Calculations on As8 Cd1 La4 Zn1 (I4̄2m) with r2SCAN yield a conventional cell volume of 691.1 Å³ and a number of atoms in the cell of 28.
Calculations on Ga1 H4 Li1 (Cmcm) with r²SCAN+rVV10 yield a conventional cell volume (Z = 4) of 249.4 Å³.
Calculations on AlB5N3P3 (P3m1) with rev-vdW-DF2 yield a conventional cell volume of 158.9 Å³ and a number of atoms in the cell of 12.
Calculations on Cd3 S4 Se1 Zn2 (R3m) with Stillinger-Weber (force field) yield a conventional cell volume (hexagonal axes) of 693.7 Å³ and a number of atoms in the cell of 30.
With MACE-MPA-0 (machine-learned potential), we obtain for As2 Cu1 O2 Y2 Zn1 (P4̄m2) a conventional cell volume of 133.8 Å³ and a number of atoms in the cell of 8.
With PBEsol, we obtain for Ba1 O6 Ru2 Sr1 (Amm2) a conventional cell volume of 248.9 Å³, a number of formula units Z of 2 and a volume per atom of 12.44 Å³.
With HSE06, we obtain for Al1 Ga1 N6 Y4 (C2/m) a conventional cell volume of 306.6 Å³ and a number of formula units Z of 2.
Calculations on Ba1 Hf2 O6 Pb1 (I4mm) with PBEsol yield a conventional cell volume (Z = 2) of 285.8 Å³.
With PBE+D3(BJ), we obtain for S2 Sn1 (Fd3̄m) a conventional cell volume (48 atoms) of 1111 Å³.
With HSE06, we obtain for Al1 Ni4 U1 (F4̄3m) a conventional cell volume of 313.6 Å³ and a number of formula units Z of 4.
With r2SCAN, we obtain for ZrC8 (P6/mmm) a conventional cell volume (9 atoms) of 87.12 Å³.
Calculations on MoH (P42/mmc) with MACE-MPA-0 (machine-learned potential) yield a conventional cell volume of 38.18 Å³ and a number of atoms in the cell of 4.
With r2SCAN, we obtain for cubic RbSnI₃ a conventional cell volume of 238.5 Å³ and a number of atoms in the cell of 5.
With r²SCAN+D4, we obtain for Br5 V1 (C2/m) a conventional cell volume of 689.5 Å³ and a number of atoms in the cell of 24.
With PBEsol, we obtain for As1 Ge1 V6 (Pm3̄) a conventional cell volume of 103.1 Å³, a number of atoms in the cell of 8 and a volume per atom of 12.88 Å³.
Calculations on Ho1 Ni2 Si2 (I4/mmm) with r2SCAN yield a conventional cell volume of 145.9 Å³ and a number of atoms in the cell of 10.